First-principles data

HgB2C8N8 [P-3m1] by r2SCAN+rVV10 → E_hull 680 meV/atom, cohesive energy per atom 5.60 eV per atom, density 2.31 g cm⁻³, formation energy E_f calculated with spin–orbit coupling (SOC) 0.371 eV per atom
BaGaF5 [C2/c] by r²SCAN → E_hull 82 meV/atom, cohesive energy per atom 4.77 eV per atom, density 4.12 g cm⁻³
LaPdSb [F-43m] by r2SCAN+rVV10 → E_hull 32 meV/atom, cohesive energy per atom 5.06 eV per atom, density 7.76 g cm⁻³, formation energy E_f calculated with spin–orbit coupling (SOC) -1.230 eV per atom
C4H4BrCsN2O3 [P21/c] by r2SCAN+rVV10 → E_hull 86 meV/atom, cohesive energy per atom 4.83 eV per atom, density 2.76 g cm⁻³
Bi2O3 [Pm] by r²SCAN → E_hull 111 meV/atom, cohesive energy per atom 3.79 eV per atom, density 8.90 g cm⁻³, formation energy E_f calculated with spin–orbit coupling (SOC) -0.999 eV per atom [experiment: Bi2O3 (P21/c): cohesive energy = 3.61 eV per atom (heats of formation), formation enthalpy = -577 kJ/mol (298 K); Bi2O3 (bismite, P21/c): density = 9 g/cm³]
K3TlPu2S6 [C2/m] by r2SCAN+rVV10 → E_hull 14 meV/atom, cohesive energy per atom 4.16 eV per atom, density 5.11 g cm⁻³, formation energy E_f calculated with spin–orbit coupling (SOC) -1.581 eV per atom
Li4YPu3S8 [R-3m] by r²SCAN → E_hull 7 meV/atom, cohesive energy per atom 4.70 eV per atom, density 5.40 g cm⁻³, formation energy E_f calculated with spin–orbit coupling (SOC) -1.952 eV per atom
C16H24CaN6O10S4 [P-1] by r2SCAN+rVV10 → E_hull 191 meV/atom, cohesive energy per atom 4.61 eV per atom, density 1.69 g cm⁻³
Li4Y3SbS8 [R-3m] by r²SCAN → E_hull 14 meV/atom, cohesive energy per atom 4.58 eV per atom, density 3.41 g cm⁻³, formation energy E_f calculated with spin–orbit coupling (SOC) -1.772 eV per atom
C8H18Cl3FeN2O6 [C2] by r2SCAN+U+rVV10 → E_hull 156 meV/atom, density 1.85 g cm⁻³
CsNpTaO6 [Imma] by r2SCAN+U → E_hull 0.0 meV/atom, density 6.93 g cm⁻³
C8H15Cl3N2O4 [P21] by r2SCAN+rVV10 → E_hull 216 meV/atom, cohesive energy per atom 4.27 eV per atom, density 1.68 g cm⁻³
K2IrF6 [P-3m1] by r²SCAN → E_hull 0.0 meV/atom, cohesive energy per atom 3.99 eV per atom, density 4.84 g cm⁻³, formation energy E_f calculated with spin–orbit coupling (SOC) -2.453 eV per atom, E_coh with spin-orbit coupling 3.94 eV per atom
RbNa2Ag3As2 [R-3m] by r2SCAN+rVV10 → E_hull 0.0 meV/atom, cohesive energy per atom 2.72 eV per atom, density 5.17 g cm⁻³
LiWSbO6 [Pbcn] by r²SCAN → E_hull 0.0 meV/atom, cohesive energy per atom 5.30 eV per atom, density 6.64 g cm⁻³, formation energy E_f calculated with spin–orbit coupling (SOC) -2.051 eV per atom
C16H10Br2O3 [P-1] by r2SCAN+rVV10 → E_hull 283 meV/atom, cohesive energy per atom 5.22 eV per atom, density 1.87 g cm⁻³
KLaCr2O8 [P2_1/c] by r²SCAN → E_hull 0.0 meV/atom, cohesive energy per atom 5.31 eV per atom, density 3.79 g cm⁻³
Cs2KLuI6 [Fm-3m] by r2SCAN+rVV10 → E_hull 39 meV/atom, cohesive energy per atom 3.25 eV per atom, density 4.31 g cm⁻³, formation energy E_f calculated with spin–orbit coupling (SOC) -1.650 eV per atom
C22H24Cd2N6O14 [P-1] by r2SCAN+rVV10 → E_hull 176 meV/atom, cohesive energy per atom 4.88 eV per atom, density 2.14 g cm⁻³
SeF [P1] by r2SCAN+rVV10 → E_hull 40 meV/atom, cohesive energy per atom 2.90 eV per atom, density 4.01 g cm⁻³
ordered RbAuSe0.5S0.5 [Amm2] by r2SCAN+rVV10 → E_hull 2 meV/atom, cohesive energy per atom 3.34 eV per atom, density 6.22 g cm⁻³, formation energy E_f calculated with spin–orbit coupling (SOC) -0.818 eV per atom
BaCaAsH [P63mc] by r2SCAN+rVV10 → E_hull 40 meV/atom, cohesive energy per atom 3.56 eV per atom, density 3.77 g cm⁻³
Cs2Ga2As2O7 [Imm2] by r²SCAN → E_hull 0.0 meV/atom, cohesive energy per atom 4.36 eV per atom, density 4.33 g cm⁻³
Na3CuH4 [Pmn2_1] by r²SCAN → E_hull 40 meV/atom, cohesive energy per atom 2.26 eV per atom, density 2.10 g cm⁻³